Computed values

Within r2SCAN+rVV10, Pu2UK2Se6 (space group C2/m) is found to have a mh* along b of 0.81 mₑ and an effective mass of holes in the a direction of 1.2 mₑ. Ga3CuY4 (space group P4/mmm) was studied in DFT (r2SCAN), where its EFG tensor eigenvalue Vzz for Y equals 0.27 ×10²¹ V/m², its yttrium electric field gradient (EFG) asymmetry parameter equals 0.97, its EFG tensor eigenvalue Vzz for Cu equals -0.11 ×10²¹ V/m², its copper electric field gradient (EFG) asymmetry parameter equals 0.00, its size of the Cu NMR quadrupolar coupling CQ equals 0.605 MHz and its max. NQR freq. (Cu) equals 0.302 MHz. a hexagonal LaZn5(10-10)/cubic TiRu(110) stack, lattice match 3 was studied in r2SCAN+rVV10, where its work of separation equals 3.21 J/m2, its smallest cross-interface atomic separation equals 2.54 Å and its contact potential Vc equals -0.382 eV. Within DFT (PBEsol), KSc2NbO6 (space group R3) (on the lattice of KLu2NbO6) is found to have a wavenumber of the lowest-lying optical phonon at the Brillouin zone centre (negative if imaginary) of 87.44 cm-1, a mean electronic dielectric constant ε∞ of 4.500, a static refractive index n(0) averaged over directions of 2.121 and a birefringence n∥ − n⊥ relative to the optic axis of -0.085. Within DFT (r2SCAN), Bi2Pd8La (space group Immm) is found to have an interband contribution to ε2 at 0.5 eV of 71, an interband contribution to ε2 at 0.75 eV of 61, an interband contribution to ε2 at 1 eV of 45, an interband contribution to ε2 at 1.25 eV of 37, an interband contribution to ε2 at 1.5 eV of 31 and an interband contribution to ε2 at 2 eV of 18. The (10-10) surface of BaIrGa2 (space group R-3m) (12.3 Å film) was studied in hybrid DFT (HSE06) (remark: doubtful: it includes the strain energy of another functional's geometry), where its surface formation energy equals 1.09 J/m2. Within r2SCAN+rVV10, C8H7BrO3 (space group C2/c) is found to have an electron DOS mass mde of 9.0 mₑ, an effective density of states for electrons at T = 300 K of 6.7e+20 cm⁻³, an energy difference between the first and second conduction bands of 0.00 eV, an effective mass of a hole (m*h) of 4.8 mₑ, a valence band DOS mass of 6.3 mₑ and a 300 K effective density of valence-band states NV of 4e+20 cm⁻³. Within PBE0, Hf7CuSrO16 (space group P1) is found to have a theoretical Eg (direct) of 4.68 eV, a crystallographic density Dx of 8.83 g/cm^3 and an energy relative to competing phases of 53 meV per atom. amorphous Al56Si44 oxide was studied in r2SCAN+rVV10 (remark: a learned potential made the glass; this method failed its lab check; its conductivities tend to be low), where its Allen-Feldman thermal conductivity at 600 K equals 1.34 W/(m·K). Within r2SCAN + spin-orbit coupling, holes in AlCuTeSe (space group Cc) is found to have a largest ratio of power factor to scattering time at 300 K of 9.3 ×10¹⁰ W/(m K² s), a largest ratio of power factor to scattering time at 600 K of 30 ×10¹⁰ W/(m K² s) and a largest ratio of power factor to scattering time at 900 K of 49 ×10¹⁰ W/(m K² s). Within DFT (r2SCAN), Ag12Pd5Sr2 (space group R-3m) is found to have a Sr 4d partial density of states at the Fermi level per eV per Sr atom of 0.39, a Pd 4d partial density of states at the Fermi level per eV per Pd atom of 0.33 and an Ag 4d partial density of states at the Fermi level per eV per Ag atom of 0.042. Holes in C16H6O8Pb2 (space group C2/m) was studied in HSE06 + spin-orbit coupling, where its S (600 K, doping 1e+18 cm⁻³) equals 654 uV/K, its S (600 K, doping 1e+19 cm⁻³) equals 456 uV/K, its S (600 K, doping 1e+20 cm⁻³) equals 257 uV/K and its S (600 K, doping 1e+21 cm⁻³) equals 63 uV/K.